formula	space group	method	mean distance from La to its 5 nearest neighbours [Å]
orthorhombic Sr₃LaBi₂	#71	r2SCAN	3.492